Calculated properties

formula, space group, system, functional, remark, result
MgIn2Se4, "R-3m, no. 166", positive charge carriers (holes), HSE06 + spin-orbit coupling, -, Seebeck coefficient at 600 K and a carrier concentration of 1e+18 cm⁻³ 664 μV K⁻¹; Seebeck coefficient at 600 K and a carrier concentration of 1e+19 cm⁻³ 466 μV K⁻¹; Seebeck coefficient at 600 K and a carrier concentration of 1e+20 cm⁻³ 280 μV K⁻¹; Seebeck coefficient at 600 K and a carrier concentration of 1e+21 cm⁻³ 135 μV K⁻¹
TlNiRuCl6, P312, -, r2SCAN+U+rVV10, -, mean atomic volume 25.8 Å^3/atom
Er2Re3Co, P63/mmc, -, PBEsol+DMFT at 600 K with a fixed double counting, 4f levels left out, "smaller of the magnetic-ion shares of the valence and conduction band edge states in DMFT, taken as 0 when no gap exists or a wide band sets it 0.00 %"
KOs(PO4)2, "R-3, no. 148", -, DFT (r2SCAN), -, mn* parallel to the (001) plane 3.5 m0
CaLaPt4In2, P-6m2, -, DFT (r2SCAN), -, Bader volume averaged over Ca sites 12.8 Å³; Bader volume averaged over La sites 20.5 Å³; Bader volume averaged over Pt sites 24.6 Å³; Bader volume averaged over In sites 19.0 Å³
Cs2Sn2Cl5I, "Amm2, no. 38", -, DFT (PBEsol), without LO-TO splitting, top zone-centre optical mode 235 cm-1
VSi, "P213, no. 198", -, hybrid DFT (HSE06), -, lowest optical-branch frequency at the BZ center (negative for an imaginary mode) 163.8 cm-1
CdAl4As4Se, "R3m, no. 160", -, DFT (r2SCAN), -, E_form -0.64 eV atom⁻¹
VZnSn4, "P4/mcc, no. 124", -, DFT (r2SCAN), "The state that began with all its spins parallel has lost its moments, and lies 40 meV per spin above this order in r2SCAN, which is far less than parallel spins do in the model. So its spins don't follow the model, and none of these values can be relied on", average vanadium spin moment with its induced spin polarisation included 1.58 Bohr magnetons
NdGa2Al2, "I4/mmm, no. 139", -, DFT (r2SCAN), -, Nd c-axis RMS displacement at 298 K 0.095 Å; Nd RMS displacement ⊥ c at 298 K 0.090 Å; Ga c-axis RMS displacement at 298 K 0.094 Å; Ga RMS displacement ⊥ c at 298 K 0.094 Å; Al c-axis RMS displacement at 298 K 0.098 Å; Al RMS displacement ⊥ c at 298 K 0.098 Å
Ba5SrIn3, "P63/mcm, no. 193", -, DFT (r2SCAN), -, ε2 at 0.5 eV excluding the intraband (Drude) term 32; ε2 at 0.75 eV excluding the intraband (Drude) term 20; ε2 at 1 eV excluding the intraband (Drude) term 15; ε2 at 1.25 eV excluding the intraband (Drude) term 21; ε2 at 1.5 eV excluding the intraband (Drude) term 20; ε2 at 2 eV excluding the intraband (Drude) term 11
non-crystalline Hf33.33O66.67 (at.%), -, "potassium interstitial (K_i), average over sites", DFT (r2SCAN), the same calculation in HSE06 failed its lab check; a learned potential made the glass, (+/0) thermodynamic transition level above the valence band edge 3.99 eV